First-principles data

Gd₂W₂O₉ (P2₁/c); r²SCAN; unit cell volume (Z = 4) 644.8 Å³
InGaCrAlO6 (R3); GGA-PBEsol; unit cell volume (hexagonal axes) 300.0 Å³; number of formula units Z 3
Sc₃Pt₄Sn₄ (Immm); r²SCAN; unit cell volume 442.9 Å³; number of atoms in the cell 22
In₂Ga₅N₄As₃ (Cm); HSE06; unit cell volume 467.5 Å³; number of atoms in the cell 28; volume per atom 16.70 Å³
Zr₂Co₂Al (P4/mbm); r²SCAN; unit cell volume (10 atoms) 164.3 Å³
TlAu2Te2 (I4/mmm); r²SCAN; unit cell volume 276.0 Å³; number of formula units Z 2
La₄Al₂O (I4/mmm); r²SCAN; unit cell volume 404.3 Å³; number of formula units Z 2
BaPbSn₂O₆ (P4/mmm); GGA-PBE; unit cell volume (Z = 1) 143.2 Å³; volume per atom 14.32 Å³
IrHgTe₄ (P2/m); GGA-PBEsol; unit cell volume (Z = 1) 158.7 Å³
PbZnSSe (P3m1); TM; unit cell volume 99.83 Å³; number of atoms in the cell 4
InGa₂As₃ (C222₁); GGA-PBEsol; unit cell volume (Z = 4) 585.0 Å³; volume per atom 24.38 Å³
Fe₂Pt (P3̄m1); MACE-MPA-0 (machine-learned potential); unit cell volume (Z = 2) 81.48 Å³